First-principles data

Formula; Space group; System; Theory; Remark; Result
YAsSe; Pnma; electrons; r2SCAN + spin-orbit coupling; The undoped crystal's own electrons and holes change the coefficient by 10 μV/K or more up to 10¹⁹ per cm³ at 300 K, up to 10¹⁹ at 600 K and up to 10²⁰ at 900 K, and the second set's often at heavier doping and lower temperature too. Those values hang on the gap, and on giving electrons and holes the same relaxation time. r2SCAN usually makes a gap too narrow; "thermopower at 900 K for a doping level of 1e+18 cm⁻³ -118 μV K⁻¹; thermopower at 900 K for a doping level of 1e+19 cm⁻³ -130 μV K⁻¹; thermopower at 900 K for a doping level of 1e+20 cm⁻³ -154 μV K⁻¹; thermopower at 900 K for a doping level of 1e+21 cm⁻³ -62 μV K⁻¹"
O8P2W; Pnma; electrons as charge carriers; HSE06 + spin-orbit coupling; -; "thermopower at 900 K for a doping level of 1e+18 cm⁻³ -776 μV K⁻¹; thermopower at 900 K for a doping level of 1e+19 cm⁻³ -578 μV K⁻¹; thermopower at 900 K for a doping level of 1e+20 cm⁻³ -379 μV K⁻¹; thermopower at 900 K for a doping level of 1e+21 cm⁻³ -174 μV K⁻¹"
Sr(ClO3)2; Fdd2; holes; r2SCAN + spin-orbit coupling; The holes are so heavy that they may hop rather than move in bands, which the calculation assumes; "thermopower at 900 K for a doping level of 1e+18 cm⁻³ 857 μV K⁻¹; thermopower at 900 K for a doping level of 1e+19 cm⁻³ 658 μV K⁻¹; thermopower at 900 K for a doping level of 1e+20 cm⁻³ 460 μV K⁻¹; thermopower at 900 K for a doping level of 1e+21 cm⁻³ 260 μV K⁻¹"
F12SrV2; P-4m2; electrons as charge carriers; HSE06 + spin-orbit coupling; The electrons are so heavy that they may hop rather than move in bands, which the calculation assumes; "thermopower at 900 K for a doping level of 1e+18 cm⁻³ -864 μV K⁻¹; thermopower at 900 K for a doping level of 1e+19 cm⁻³ -665 μV K⁻¹; thermopower at 900 K for a doping level of 1e+20 cm⁻³ -467 μV K⁻¹; thermopower at 900 K for a doping level of 1e+21 cm⁻³ -269 μV K⁻¹"
beta-BaCu4S3; -; p-type transport; HSE06 + spin-orbit coupling; -; "thermopower at 900 K for a doping level of 1e+18 cm⁻³ 533 μV K⁻¹; thermopower at 900 K for a doping level of 1e+19 cm⁻³ 398 μV K⁻¹; thermopower at 900 K for a doping level of 1e+20 cm⁻³ 211 μV K⁻¹; thermopower at 900 K for a doping level of 1e+21 cm⁻³ 81 μV K⁻¹"
scheelite-type CaF4Zn; -; electrons as charge carriers; HSE06 + spin-orbit coupling; -; "thermopower at 900 K for a doping level of 1e+18 cm⁻³ -563 μV K⁻¹; thermopower at 900 K for a doping level of 1e+19 cm⁻³ -366 μV K⁻¹; thermopower at 900 K for a doping level of 1e+20 cm⁻³ -180 μV K⁻¹"
AuScSe3Sr; P21/m; p-type transport; r2SCAN + spin-orbit coupling; The undoped crystal's own electrons and holes change the coefficient by 10 μV/K or more up to 10¹⁹ per cm³ at 300 K, up to 10²⁰ at 600 K and up to 10²⁰ at 900 K, and the second set's often at heavier doping and lower temperature too. Those values, of which some even have their sign reversed, hang on the gap, and on giving electrons and holes the same relaxation time. r2SCAN usually makes a gap too narrow. HSE06 gives these bands a gap of 0.50 eV; "thermopower at 900 K for a doping level of 1e+18 cm⁻³ -18 μV K⁻¹; thermopower at 900 K for a doping level of 1e+19 cm⁻³ -5 μV K⁻¹; thermopower at 900 K for a doping level of 1e+20 cm⁻³ 91 μV K⁻¹; thermopower at 900 K for a doping level of 1e+21 cm⁻³ 43 μV K⁻¹"
BLa3O9W; P63; p-type transport; HSE06 + spin-orbit coupling; The holes are so heavy that they may hop rather than move in bands, which the calculation assumes; "thermopower at 900 K for a doping level of 1e+18 cm⁻³ 856 μV K⁻¹; thermopower at 900 K for a doping level of 1e+19 cm⁻³ 658 μV K⁻¹; thermopower at 900 K for a doping level of 1e+20 cm⁻³ 459 μV K⁻¹; thermopower at 900 K for a doping level of 1e+21 cm⁻³ 258 μV K⁻¹"
magnesium tetraboride; Pnma; p-type transport; r2SCAN + spin-orbit coupling; The undoped crystal's own electrons and holes change the coefficient by 10 μV/K or more up to 10¹⁸ per cm³ at 600 K and up to 10¹⁹ at 900 K, and the second set's often at heavier doping and lower temperature too. Those values hang on the gap, and on giving electrons and holes the same relaxation time. r2SCAN usually makes a gap too narrow. HSE06 gives these bands a gap of 0.67 eV; "thermopower at 900 K for a doping level of 1e+18 cm⁻³ 60 μV K⁻¹; thermopower at 900 K for a doping level of 1e+19 cm⁻³ 199 μV K⁻¹; thermopower at 900 K for a doping level of 1e+20 cm⁻³ 129 μV K⁻¹"
CuGeHo; P63/mmc; p-type transport; HSE06; -; "thermopower at 900 K for a doping level of 1e+18 cm⁻³ -30 μV K⁻¹; thermopower at 900 K for a doping level of 1e+19 cm⁻³ -30 μV K⁻¹; thermopower at 900 K for a doping level of 1e+20 cm⁻³ -30 μV K⁻¹; thermopower at 900 K for a doping level of 1e+21 cm⁻³ -16 μV K⁻¹"
AgInS4Te; Imma; electrons as charge carriers; r2SCAN + spin-orbit coupling; The undoped crystal's own electrons and holes change the coefficient by 10 μV/K or more up to 10¹⁸ per cm³ at 900 K, and the second set's often at heavier doping and lower temperature too. Those values hang on the gap, and on giving electrons and holes the same relaxation time. r2SCAN usually makes a gap too narrow. HSE06 gives these bands a gap of 1.16 eV; "thermopower at 900 K for a doping level of 1e+18 cm⁻³ -385 μV K⁻¹; thermopower at 900 K for a doping level of 1e+19 cm⁻³ -365 μV K⁻¹; thermopower at 900 K for a doping level of 1e+20 cm⁻³ -190 μV K⁻¹; thermopower at 900 K for a doping level of 1e+21 cm⁻³ -59 μV K⁻¹"
ordered Mg0.25Cd0.75Te; P-43m; p-type transport; r2SCAN + spin-orbit coupling; -; "thermopower at 900 K for a doping level of 1e+18 cm⁻³ 648 μV K⁻¹; thermopower at 900 K for a doping level of 1e+19 cm⁻³ 450 μV K⁻¹; thermopower at 900 K for a doping level of 1e+20 cm⁻³ 258 μV K⁻¹; thermopower at 900 K for a doping level of 1e+21 cm⁻³ 106 μV K⁻¹"
ordered Mg0.5Zn0.5Se; Pmc21; p-type transport; r2SCAN + spin-orbit coupling; -; "thermopower at 900 K for a doping level of 1e+18 cm⁻³ 707 μV K⁻¹; thermopower at 900 K for a doping level of 1e+19 cm⁻³ 509 μV K⁻¹; thermopower at 900 K for a doping level of 1e+20 cm⁻³ 314 μV K⁻¹; thermopower at 900 K for a doping level of 1e+21 cm⁻³ 141 μV K⁻¹"
BCl2H4KZn; P21/m; electrons as charge carriers; r2SCAN + spin-orbit coupling; -; "thermopower at 900 K for a doping level of 1e+18 cm⁻³ -586 μV K⁻¹; thermopower at 900 K for a doping level of 1e+19 cm⁻³ -389 μV K⁻¹; thermopower at 900 K for a doping level of 1e+20 cm⁻³ -203 μV K⁻¹; thermopower at 900 K for a doping level of 1e+21 cm⁻³ -79 μV K⁻¹"
zirconium(IV) fluoride; P21/c; p-type transport; HSE06 + spin-orbit coupling; The holes are so heavy that they may hop rather than move in bands, which the calculation assumes; "thermopower at 900 K for a doping level of 1e+18 cm⁻³ 916 μV K⁻¹; thermopower at 900 K for a doping level of 1e+19 cm⁻³ 718 μV K⁻¹; thermopower at 900 K for a doping level of 1e+20 cm⁻³ 520 μV K⁻¹; thermopower at 900 K for a doping level of 1e+21 cm⁻³ 321 μV K⁻¹"
Sr2La2MgTi3O12; P1; holes; r2SCAN + spin-orbit coupling; -; "thermopower at 900 K for a doping level of 1e+18 cm⁻³ 820 μV K⁻¹; thermopower at 900 K for a doping level of 1e+19 cm⁻³ 621 μV K⁻¹; thermopower at 900 K for a doping level of 1e+20 cm⁻³ 424 μV K⁻¹; thermopower at 900 K for a doping level of 1e+21 cm⁻³ 232 μV K⁻¹"